Simulation summary

compound	symmetry	case	theory	result	experiment
UBN	Cmcm	-	DFT-r2SCAN	ρλ product along the least favorable axis 131 ×10⁻¹⁶ Ω m²	-
Na₂CeCdO₄	P2/m	-	DFT-HSE06	calculated minimum vertical gap between the valence and conduction bands 3.88 eV; calculated energy gap including spin-orbit interaction 3.81 eV	-
fluorite-type SiO2	Fm-3m	-	DFT-PBEsol	minimum optical phonon frequency ω_min at the Γ point (imaginary modes negative) 286.8 cm-1; relative permittivity εr (electronic contribution, averaged over directions) 4.356; polarization-averaged long-wavelength refractive index 2.087; Δn (ne − no) 0.000	SiO2 (amorphous): electronic permittivity = 2.25; SiO2 (amorphous, fused silica glass): refractive index = 1.458 (at 589 nm); SiO2 (quartz (amethyst), P3121): size of the birefringence = 0.009 (single crystal)
ordered Zr₂Si₀.₅Ge₀.₅	P4/nbm	m/n superlattice, m = 1, n = 1	DFT-HSE06	V/N 19.6 Å^3/atom	-
C5FeO5	C2/c	at 2 GPa	HSE06+BSE	E_opt (first bright exciton) 2.608 eV	-
SrScAl₄	F-43m	-	DFT-r2SCAN	real part of the relative permittivity at 633 nm 4.9; imaginary dielectric function ε2(633 nm) 30	-
Hf2TiPt9	P-3m1	-	DFT-PBEsol	E_form -1.02 eV/atom	-
RuCo₂CuRh₂Al₆	Pmm2	-	r²SCAN+rVV10	mean density of states in a window of roughly ±0.4 eV centred on EF 0.359 states/eV per atom	-
CaThPd₆B	R3m	-	DFT-r2SCAN	ρ_calc 10.20 g/cm3; cohesive energy 5.06 eV/atom; density of states at the Fermi energy 0.32 per eV per atom	-
Ba₃NpO₆	C2/m	-	DFT-r2SCAN	energy above the ground-state hull 10 meV/atom; cohesive energy 5.94 eV/atom; ρ_calc 6.74 g/cm3; formation energy per atom including spin-orbit coupling -3.219 eV/atom	Ba3NpO6 (phase not stated): formation enthalpy = -3085.6 kJ/mol (single crystal, 298 K)
K₃BaNb₄O₁₂	Im-3m	-	DFT-r2SCAN	incompressibility 193 GPa	-
alpha-silver antimony disulfide	C2/c	p-type conduction	r²SCAN + spin-orbit coupling	(PF/τ)_max (300 K) 18 ×10¹⁰ W/(m K² s); (PF/τ)_max (600 K) 32 ×10¹⁰ W/(m K² s); (PF/τ)_max (900 K) 37 ×10¹⁰ W/(m K² s)	-